First-principles data

Al₃GaCu₂ (space group P4̄m2)
functional: WC
volume of the unit cell (6 atoms): 94.46 Å³
volume per atom: 15.74 Å³

Nb₂InBaN₅ (space group Cmcm)
functional: r2SCAN meta-GGA
volume of the unit cell: 485.6 Å³
number of formula units Z: 4
volume per atom: 13.49 Å³

GaInN₂ (space group Cm)
functional: SevenNet-l3i5 (machine-learned potential)
volume of the unit cell: 331.8 Å³
number of formula units Z: 6
volume per atom: 13.83 Å³

SrCu3O4 (space group Cmmm)
functional: r2SCAN meta-GGA
volume of the unit cell (Z = 2): 212.5 Å³

CdGeN2 (space group I-42d)
functional: r2SCAN meta-GGA
volume of the unit cell: 209.4 Å³
number of formula units Z: 4

In₃Zr₁₂Hf (space group P4/mmm)
functional: r2SCAN meta-GGA
volume of the unit cell: 361.3 Å³
number of formula units Z: 1
volume per atom: 22.58 Å³

Cu₃NiCo₂ (space group P3m1)
functional: MACE-MPA-0 (machine-learned potential)
volume of the unit cell: 68.59 Å³
number of atoms in the cell: 6

CdMgCl₄ (space group C2/m)
functional: PBE+D3(BJ)
volume of the unit cell (12 atoms): 282.8 Å³

IrNbRu₃Cu₃ (space group P3m1)
functional: PET-OMat-S (machine-learned potential)
volume of the unit cell (Z = 2): 222.4 Å³

AgMgY₄ (space group P4/mmm)
functional: GGA-PBEsol
volume of the unit cell: 161.9 Å³
number of formula units Z: 1

Ge4SSe3 (space group Cm)
functional: r²SCAN+rVV10
volume of the unit cell: 733.8 Å³
number of formula units Z: 4

Al₂ScYO₆ (space group I4̄2m)
functional: GGA-PBE
volume of the unit cell: 199.7 Å³
number of atoms in the cell: 20
volume per atom: 9.986 Å³

WTi (space group P2₁/m)
functional: DFT-LDA
volume of the unit cell: 61.49 Å³
number of formula units Z: 2

Li2ZnGeTe4 (space group I-4)
functional: r2SCAN meta-GGA
volume of the unit cell: 479.5 Å³
number of formula units Z: 2

Sc4Se3S (space group Pm-3m)
functional: GGA-PBEsol
volume of the unit cell: 151.8 Å³
number of formula units Z: 1

BaRaSi (space group Pnma)
functional: HSE06 hybrid DFT
volume of the unit cell (Z = 4): 487.9 Å³

cubic SrF2 (space group Fm-3m)
functional: r²SCAN+rVV10
volume of the unit cell (Z = 4): 191.5 Å³

Cu₃Pt₂ (space group P3̄m1)
functional: r2SCAN meta-GGA
volume of the unit cell (5 atoms): 74.95 Å³

Sb₃Al₃P₅As (space group Pmm2)
functional: GGA-PBE
volume of the unit cell: 299.7 Å³
number of atoms in the cell: 12

Co₂BaSi (space group P6₃/mmc)
functional: MACE-MPA-0 (machine-learned potential)
volume of the unit cell (Z = 2): 164.4 Å³

CaFePC (space group P4/nmm)
functional: r2SCAN meta-GGA
volume of the unit cell (8 atoms): 116.8 Å³

SnVF8 (space group Pmna)
functional: r²SCAN+U+rVV10
volume of the unit cell: 255.4 Å³
number of formula units Z: 2
volume per atom: 12.77 Å³

Ge₂Si₉C (space group P3m1)
functional: GFN1-xTB (tight binding)
volume of the unit cell: 249.0 Å³
number of atoms in the cell: 12
volume per atom: 20.75 Å³

Ca₃SrGe₂ (space group Pmc2₁)
functional: HSE06 hybrid DFT
volume of the unit cell: 355.8 Å³
number of atoms in the cell: 12